First-principles data

Within r2SCAN, LiRa<sub>2</sub>Fe<sub>2</sub>N<sub>3</sub> (C2/c, no. 15) is found to have a net moment per formula unit of 0.00 μB.